{"formula": "intermetallic MnFeCo₁₄", "sg": "Cmmm", "xc": "r2SCAN meta-GGA", "largest atomic moment [μB]": 3.34, "magnetisation [T]": 2.16, "size of the spin polarisation at Fermi level [%]": 64, "lead of parallel spins over the best other order [meV per magnetic atom]": 71}
{"formula": "intermetallic Ni₅Zn₃In₂", "sg": "C2/m", "xc": "r2SCAN meta-GGA", "remark": "the magnetic order is undecided", "largest atomic moment [μB]": 0.16, "magnetisation [T]": 0.06, "size of the spin polarisation at Fermi level [%]": 1, "lead of parallel spins over the best other order [meV per magnetic atom]": 2}
{"formula": "CrTiO4", "sg": "I41md", "xc": "r2SCAN+U", "largest atomic moment [μB]": 1.85, "magnetisation [T]": 0.39, "size of the spin polarisation at Fermi level [%]": 100, "lead of parallel spins over the best other order [meV per magnetic atom]": 24}
{"formula": "intermetallic MnFeAu₂", "sg": "I4/mmm", "xc": "r2SCAN meta-GGA", "largest atomic moment [μB]": 4.16, "magnetisation [T]": 0.00, "size of the spin polarisation at Fermi level [%]": 0.00, "lead of parallel spins over the best other order [meV per magnetic atom]": -62}
{"formula": "strontium manganese oxide SrMnO₂", "sg": "P3m1", "xc": "r2SCAN+U", "largest atomic moment [μB]": 3.89, "magnetisation [T]": 0.00, "lead of parallel spins over the best other order [meV per magnetic atom]": -43}
{"formula": "NiO₆SbSc₂", "sg": "R3̄", "xc": "r2SCAN+U+rVV10", "largest atomic moment [μB]": 1.68, "magnetisation [T]": 0.00, "lead of parallel spins over the best other order [meV per magnetic atom]": -2}
{"formula": "bismuth manganese niobium oxide Bi₃MnNb₁₂O₃₆", "sg": "P1", "xc": "r2SCAN meta-GGA", "remark": "the magnetic order is undecided", "largest atomic moment [μB]": 3.26, "magnetisation [T]": 0.07, "lead of parallel spins over the best other order [meV per magnetic atom]": 0.0}
{"formula": "cobalt germanide Co₇Ge₂", "sg": "P2₁/m", "xc": "r2SCAN meta-GGA", "largest atomic moment [μB]": 1.80, "magnetisation [T]": 1.28, "size of the spin polarisation at Fermi level [%]": 57, "lead of parallel spins over the best other order [meV per magnetic atom]": 50}
{"formula": "bismuth cobalt oxide Bi₂Co₂O₅", "sg": "Pnc2", "xc": "r2SCAN+U+rVV10", "largest atomic moment [μB]": 2.51, "magnetisation [T]": 0.00, "lead of parallel spins over the best other order [meV per magnetic atom]": -18}
{"formula": "MgTi3Se6", "sg": "P21/m", "xc": "r2SCAN+rVV10", "remark": "the magnetic order is undecided", "largest atomic moment [μB]": 0.84, "magnetisation [T]": 0.11, "size of the spin polarisation at Fermi level [%]": 67, "lead of parallel spins over the best other order [meV per magnetic atom]": 0.0}
{"formula": "intermetallic LaMn₄Al₈", "sg": "I4/mmm", "xc": "r2SCAN meta-GGA", "largest atomic moment [μB]": 2.96, "magnetisation [T]": 0.00, "size of the spin polarisation at Fermi level [%]": 0.00, "lead of parallel spins over the best other order [meV per magnetic atom]": -9}
{"formula": "nickel oxide NiO", "sg": "P6₃/mmc", "xc": "r2SCAN meta-GGA", "largest atomic moment [μB]": 1.55, "magnetisation [T]": 0.00, "lead of parallel spins over the best other order [meV per magnetic atom]": -134, "experiment": "NiO (Fm-3m): ordered moment 2 μB (for Ni, bulk)"}
{"formula": "yttrium zirconium iridium oxide YZrIrO₆", "sg": "Pna2₁", "xc": "r2SCAN meta-GGA", "largest atomic moment [μB]": 0.77, "magnetisation [T]": 0.00, "lead of parallel spins over the best other order [meV per magnetic atom]": -52}
{"formula": "yttrium iron tantalum oxide Y₄FeTaO₁₀", "sg": "Pm", "xc": "r2SCAN+U", "largest atomic moment [μB]": 3.84, "magnetisation [T]": 0.00, "lead of parallel spins over the best other order [meV per magnetic atom]": -120}
{"formula": "Zr2Co", "sg": "I4/mcm", "xc": "r2SCAN meta-GGA", "largest atomic moment [μB]": 0.87, "magnetisation [T]": 0.00, "size of the spin polarisation at Fermi level [%]": 0.00, "lead of parallel spins over the best other order [meV per magnetic atom]": -20}
{"formula": "intermetallic FeCo₄Al₃", "sg": "P4/mmm", "xc": "r2SCAN meta-GGA", "remark": "the magnetic order is undecided", "largest atomic moment [μB]": 3.04, "magnetisation [T]": 0.70, "size of the spin polarisation at Fermi level [%]": 45, "lead of parallel spins over the best other order [meV per magnetic atom]": -1}
{"formula": "KTi6O12", "sg": "C2/m", "xc": "r2SCAN meta-GGA", "remark": "the magnetic order is undecided", "largest atomic moment [μB]": 0.14, "magnetisation [T]": 0.05, "size of the spin polarisation at Fermi level [%]": 81, "lead of parallel spins over the best other order [meV per magnetic atom]": 0.0}
{"formula": "intermetallic Fe₁₁Co₇Al₂", "sg": "P4/mmm", "xc": "r2SCAN meta-GGA", "remark": "the magnetic order is undecided", "largest atomic moment [μB]": 3.02, "magnetisation [T]": 2.05, "size of the spin polarisation at Fermi level [%]": 17, "lead of parallel spins over the best other order [meV per magnetic atom]": 4}
{"formula": "LaTiAs2", "sg": "Cmcm", "xc": "r2SCAN+rVV10", "largest atomic moment [μB]": 0.50, "magnetisation [T]": 0.00, "size of the spin polarisation at Fermi level [%]": 0.00, "lead of parallel spins over the best other order [meV per magnetic atom]": -13}
{"formula": "Co2Rh3Be4", "sg": "I4/mmm", "xc": "r2SCAN meta-GGA", "largest atomic moment [μB]": 1.90, "magnetisation [T]": 0.44, "size of the spin polarisation at Fermi level [%]": 12, "lead of parallel spins over the best other order [meV per magnetic atom]": 8}
{"formula": "Mn2SnGe", "sg": "Cmcm", "xc": "r2SCAN meta-GGA", "largest atomic moment [μB]": 3.63, "magnetisation [T]": 0.00, "size of the spin polarisation at Fermi level [%]": 0.00, "lead of parallel spins over the best other order [meV per magnetic atom]": -66}